r2SCAN with spin–orbit coupling predicts that n-type conduction in Mo3Te2Se2S2 in No. 156 (remark: The undoped crystal's own electrons and holes change the coefficient by 10 μV/K or more up to 10²⁰ per cm³ at 300 K, up to 10²⁰ at 600 K and up to 10²⁰ at 900 K, and the second set's often at heavier doping and lower temperature too. Those values, of which some even have their sign reversed, hang on the overlap, and on giving electrons and holes the same relaxation time. r2SCAN can close a real gap. HSE06 gives these bands no gap) has a thermopower at 300 K for a doping level of 1e+18 cm⁻³ of 23 μV K⁻¹, a thermopower at 300 K for a doping level of 1e+19 cm⁻³ of 20 μV K⁻¹, a thermopower at 300 K for a doping level of 1e+20 cm⁻³ of -15 μV K⁻¹ and a thermopower at 300 K for a doping level of 1e+21 cm⁻³ of -12 μV K⁻¹.
HSE06 predicts that electrons in PrAlH6 in R-3m has a thermopower at 300 K for a doping level of 1e+18 cm⁻³ of -375 μV K⁻¹, a thermopower at 300 K for a doping level of 1e+19 cm⁻³ of -195 μV K⁻¹, a thermopower at 300 K for a doping level of 1e+20 cm⁻³ of -114 μV K⁻¹ and a thermopower at 300 K for a doping level of 1e+21 cm⁻³ of -42 μV K⁻¹.
HSE06 with spin–orbit coupling gives n-type conduction in PbSnTe2 in No. 160 a thermopower at 300 K for a doping level of 1e+18 cm⁻³ of -310 μV K⁻¹, a thermopower at 300 K for a doping level of 1e+19 cm⁻³ of -268 μV K⁻¹, a thermopower at 300 K for a doping level of 1e+20 cm⁻³ of -103 μV K⁻¹ and a thermopower at 300 K for a doping level of 1e+21 cm⁻³ of -28 μV K⁻¹.
HSE06 with spin–orbit coupling predicts that n-type conduction in MgSiAsP in No. 9 has a thermopower at 300 K for a doping level of 1e+18 cm⁻³ of -356 μV K⁻¹, a thermopower at 300 K for a doping level of 1e+19 cm⁻³ of -171 μV K⁻¹ and a thermopower at 300 K for a doping level of 1e+20 cm⁻³ of -50 μV K⁻¹.
r2SCAN with spin–orbit coupling predicts that p-type transport in Rb2(N3)I in No. 127 has a thermopower at 300 K for a doping level of 1e+18 cm⁻³ of 669 μV K⁻¹, a thermopower at 300 K for a doping level of 1e+19 cm⁻³ of 472 μV K⁻¹, a thermopower at 300 K for a doping level of 1e+20 cm⁻³ of 285 μV K⁻¹ and a thermopower at 300 K for a doping level of 1e+21 cm⁻³ of 141 μV K⁻¹.
r2SCAN with spin–orbit coupling gives p-type transport in rock-salt thulium antimonide (remark: The undoped crystal's own electrons and holes change the coefficient by 10 μV/K or more up to 10²¹ per cm³ at 300 K, up to 10²¹ at 600 K and up to 10²¹ at 900 K, and the second set's often at heavier doping and lower temperature too. Those values, of which some even have their sign reversed, hang on the overlap, and on giving electrons and holes the same relaxation time. r2SCAN can close a real gap. In the DFT code and without spin-orbit coupling, HSE06 gives these bands no gap) a thermopower at 300 K for a doping level of 1e+18 cm⁻³ of -7 μV K⁻¹, a thermopower at 300 K for a doping level of 1e+19 cm⁻³ of -7 μV K⁻¹, a thermopower at 300 K for a doping level of 1e+20 cm⁻³ of -6 μV K⁻¹ and a thermopower at 300 K for a doping level of 1e+21 cm⁻³ of 2 μV K⁻¹.
r2SCAN with spin–orbit coupling predicts that holes in CaSnS2 in P21/m (remark: The undoped crystal's own electrons and holes change the coefficient by 10 μV/K or more up to 10¹⁸ per cm³ at 900 K, and the second set's often at heavier doping and lower temperature too. Those values hang on the gap, and on giving electrons and holes the same relaxation time. r2SCAN usually makes a gap too narrow. HSE06 gives these bands a gap of 0.81 eV) has a thermopower at 300 K for a doping level of 1e+18 cm⁻³ of 370 μV K⁻¹, a thermopower at 300 K for a doping level of 1e+19 cm⁻³ of 174 μV K⁻¹ and a thermopower at 300 K for a doping level of 1e+20 cm⁻³ of 29 μV K⁻¹.
r2SCAN with spin–orbit coupling predicts that p-type transport in ThAgPO in No. 129 (remark: The undoped crystal's own electrons and holes change the coefficient by 10 μV/K or more up to 10¹⁸ per cm³ at 300 K, up to 10¹⁹ at 600 K and up to 10¹⁹ at 900 K, and the second set's often at heavier doping and lower temperature too. Those values hang on the gap, and on giving electrons and holes the same relaxation time. r2SCAN usually makes a gap too narrow. HSE06 gives these bands a gap of 0.30 eV) has a thermopower at 300 K for a doping level of 1e+18 cm⁻³ of 155 μV K⁻¹, a thermopower at 300 K for a doping level of 1e+19 cm⁻³ of 142 μV K⁻¹ and a thermopower at 300 K for a doping level of 1e+20 cm⁻³ of 64 μV K⁻¹.
r2SCAN with spin–orbit coupling gives holes in CdIn2S4 in Fd-3m a thermopower at 300 K for a doping level of 1e+18 cm⁻³ of 736 μV K⁻¹, a thermopower at 300 K for a doping level of 1e+19 cm⁻³ of 537 μV K⁻¹, a thermopower at 300 K for a doping level of 1e+20 cm⁻³ of 339 μV K⁻¹ and a thermopower at 300 K for a doping level of 1e+21 cm⁻³ of 146 μV K⁻¹.
HSE06 with spin–orbit coupling predicts that n-type conduction in Yb4Mg4Fe3H22 in No. 215 has a thermopower at 300 K for a doping level of 1e+18 cm⁻³ of -538 μV K⁻¹, a thermopower at 300 K for a doping level of 1e+19 cm⁻³ of -344 μV K⁻¹, a thermopower at 300 K for a doping level of 1e+20 cm⁻³ of -181 μV K⁻¹ and a thermopower at 300 K for a doping level of 1e+21 cm⁻³ of -76 μV K⁻¹.
HSE06 with spin–orbit coupling gives p-type transport in Tl2TiF6 in No. 164 a thermopower at 300 K for a doping level of 1e+18 cm⁻³ of 670 μV K⁻¹, a thermopower at 300 K for a doping level of 1e+19 cm⁻³ of 472 μV K⁻¹, a thermopower at 300 K for a doping level of 1e+20 cm⁻³ of 279 μV K⁻¹ and a thermopower at 300 K for a doping level of 1e+21 cm⁻³ of 121 μV K⁻¹.
r2SCAN with spin–orbit coupling predicts that n-type conduction in CaCl2-type calcium bromide has a thermopower at 300 K for a doping level of 1e+18 cm⁻³ of -477 μV K⁻¹, a thermopower at 300 K for a doping level of 1e+19 cm⁻³ of -283 μV K⁻¹, a thermopower at 300 K for a doping level of 1e+20 cm⁻³ of -116 μV K⁻¹ and a thermopower at 300 K for a doping level of 1e+21 cm⁻³ of -65 μV K⁻¹.